First-principles data

ZnSrSbF (P4/nmm, tetragonal)
functional: HSE06
computed widest band gap in the vicinity of the Fermi level: 0.578 eV
computed E_LUMO − E_HOMO: 0.578 eV